Computed values

With r2SCAN, we obtain for NiRh₂S₄ (C2/m) a total spin moment per formula unit of 0.00 μB.

Calculations on MoMn3Te8 (R-3m) with BEEF-vdW (remark: another spin order may be lower) yield a total spin moment per formula unit of 9.67 μB.

Calculations on BaFe₂OS₂ (Pmmn) with r2SCAN yield a total spin moment per formula unit of 0.00 μB.

Calculations on FeNi3BeSi3 (R3) with PBE yield a total spin moment per formula unit of 0.00 μB.

Calculations on La₂FeAlO₆ (C2/m) with optB88-vdW (remark: another spin order may be lower) yield a total spin moment per formula unit of 5.0 μB.

With rev-vdW-DF2, we obtain for Rb₂Zr₂S₃ (R-3m) a total spin moment per formula unit of 0.00 μB.

Calculations on Fe₅Co₆Pb (Immm) with r2SCAN (remark: another spin order may be lower) yield a total spin moment per formula unit of 25.83 μB.

With PBEsol, we obtain for holmium digallide (Fd-3m) (remark: doubtful: the cells may be in different spin or electronic states, so their differences needn't come from the stated change; another spin order may be lower) a total spin moment per formula unit of 3.55 μB.

Calculations on Pb4SiS6 (Cc) with r²SCAN+rVV10 yield a total spin moment per formula unit of 0.00 μB.

Calculations on FeRhO₃ (R3m) with r²SCAN+U yield a total spin moment per formula unit of 0.00 μB.

With r²SCAN+U, we obtain for CuVF₇ (P2₁/m) a total spin moment per formula unit of 0.00 μB.

With r2SCAN, we obtain for Y₃In (Pm-3m) a total spin moment per formula unit of 1.77 μB.

With PBEsol, we obtain for MnMo₂CoGe₂ (P3m1) (remark: another spin order may be lower) a total spin moment per formula unit of 2.98 μB.

Calculations on Cr₂Cu₃Ge (P6₃/mmc) with MS2 (remark: not the ground state) yield a total spin moment per formula unit of 7.78 μB.

Calculations on Li₂NiIn (F-43m) with r2SCAN yield a total spin moment per formula unit of 0.00 μB.

Calculations on VFe (Imma) with SCAN (remark: doubtful; another spin order may be lower) yield a total spin moment per formula unit of 1.04 μB.